First-principles data

crystal & symmetry & theory & result \\
\hline
ThGeTe & I4/mmm & PET-MAD-S 1.6 (machine-learned potential) & cell volume V (12 atoms) 327.7 Å³ \\
Fe₂K₃Cs₄F₁₁ & I4/mmm, no. 139 & r2SCAN+U & unit cell volume (40 atoms) 797.2 Å³ \\
Ir₃Os₃Ta₂ & P6₃/mmc, no. 194 & DFT (PBE) & unit cell volume 241.9 Å³; number of atoms in the cell 16 \\
MnTa & Pm-3m, no. 221 & DFT (r2SCAN) & unit-cell volume (2 atoms) 28.24 Å³; volume per atom 14.12 Å³ \\
cubic Ag₂O & - & RPBE & cell volume V 117.4 Å³; number of formula units Z 2 \\
A15 AuZr₃ & - & hybrid DFT (HSE06) & cell volume V 166.6 Å³; number of formula units Z 2 \\
TaHfN₂ & Pbcm, no. 57 & DFT (r2SCAN) & volume of the conventional unit cell 177.1 Å³; number of atoms in the cell 16 \\
(As4S4)2(SCl2) & P1 & r2SCAN+D4 & unit cell volume 516.4 Å³; number of atoms in the cell 19 \\
Hf2ZrTiO8 & C222 & SevenNet-l3i5 (machine-learned potential) & conventional cell volume 329.4 Å³; number of formula units Z 2; volume per atom 13.72 Å³ \\
Ba2WO5 & Pnma & hybrid DFT (HSE06) & cell volume V (Z = 4) 491.5 Å³; volume per atom 15.36 Å³ \\
MoHgO₄ & C2/c, no. 15 & MACE-MPA-0 (machine-learned potential) & conventional cell volume (Z = 4) 359.6 Å³ \\
TiO₂ & P6₂22, no. 180 & GFN1-xTB (tight binding) & unit cell volume 153.2 Å³; number of atoms in the cell 9; volume per atom 17.02 Å³ \\
Ga₂InSe₂ & R3m, no. 160 & DFT (LDA) & unit cell volume (hexagonal axes, 15 atoms) 324.5 Å³; volume per atom 21.63 Å³ \\
InBN₂ & Cm, no. 8 & DFT (r2SCAN) & unit cell volume (16 atoms) 181.6 Å³; volume per atom 11.35 Å³ \\
Sn₂GeO₆ & P-42₁m, no. 113 & DFT (r2SCAN) & conventional cell volume 200.5 Å³; number of atoms in the cell 18 \\
PtCo₂Cs₂Se₄ & Fmmm, no. 69 & r2SCAN+rVV10 & volume of the conventional unit cell 965.2 Å³; number of atoms in the cell 36 \\
Zn₂Si & Immm, no. 71 & DFT (r2SCAN) & volume of the conventional unit cell 89.76 Å³; number of formula units Z 2 \\
MgGeO₃ & R-3c, no. 167 & DFT (r2SCAN) & unit-cell volume (hexagonal axes) 324.9 Å³; number of formula units Z 6 \\
BSb & R-3m & DFT (r2SCAN) & unit cell volume (hexagonal axes, Z = 6) 222.7 Å³ \\
LuSeO₃F & P2₁/m, no. 11 & DFT (r2SCAN) & cell volume V (12 atoms) 191.6 Å³; volume per atom 15.96 Å³ \\
RhYLa₂O₆ & R-3, no. 148 & DFT (r2SCAN) & conventional cell volume (hexagonal axes, 30 atoms) 413.4 Å³ \\
CdFeMn & Pnma, no. 62 & DFT (r2SCAN) & unit cell volume 190.1 Å³; number of formula units Z 4 \\
YNi4GaAl2 & R-3m & vdW-DF2 & volume of the conventional unit cell (hexagonal axes) 372.4 Å³; number of formula units Z 3 \\
GaMn₂Y₂ & Cmmm, no. 65 & MACE-MPA-0 (machine-learned potential) & unit cell volume 203.1 Å³; number of formula units Z 2; volume per atom 20.31 Å³ \\
Zn₂Ge₂P₂SbAs & P1, no. 1 & CAM-B3LYP & cell volume V 181.7 Å³; number of formula units Z 1 \\
Ag₂Na₃SbO₆ & C2/m, no. 12 & DFT (r2SCAN) & cell volume (Z = 2) 301.7 Å³ \\
CrMn₃Se₄ & Pmn2₁, no. 31 & DFT (r2SCAN) & unit cell volume (16 atoms) 397.3 Å³ \\
AgCa₂Ge₂ & P4/mbm, no. 127 & DFT (r2SCAN) & volume of the conventional unit cell (10 atoms) 229.8 Å³ \\
Mo₅Nb₂Ti & I4/mmm, no. 139 & MACE-MPA-0 (machine-learned potential) & cell volume 262.1 Å³; number of atoms in the cell 16 \\
BiInSr & P3m1, no. 156 & DFT (r2SCAN) & volume of the unit cell 105.7 Å³; number of formula units Z 1 \\
Ru₄Ti₅Zr & P4/mmm, no. 123 & DFT (r2SCAN) & unit cell volume 154.5 Å³; number of formula units Z 1 \\
face-centered cubic Ru & - & DFT (PBE) & volume of the conventional unit cell (4 atoms) 55.52 Å³ \\